HSE06 run on alpha-NbO2 [I41/a] finished: unit cell volume (Z = 32) = 1116 Å³
PET-MAD-S 1.6+D3(BJ) (machine-learned potential) run on ZrSn3S4Se4 [#156] finished: unit cell volume = 292.8 Å³, number of formula units Z = 1
PET-OMat-S (machine-learned potential) run on InSc2BN4 [#8] finished: unit cell volume (16 atoms) = 227.8 Å³
r2SCAN run on δ-WN [P-6m2] finished: unit cell volume (Z = 1) = 20.32 Å³